When Co4Pd3Ni3 (P3m1) (+2% uniaxial strain along [11-20], other dimensions held) is calculated with GGA-PBEsol, the N(E) within ~0.2 eV of EF is 1.170 states/eV per atom, the degree of spin polarisation around EF is -68.78 %, the maximum site-projected spin moment is 1.901 Bohr magnetons, the total energy per atom referenced to zero strain is 4.937 meV per atom and the uniaxial stress (tension positive) is 6.229 GPa.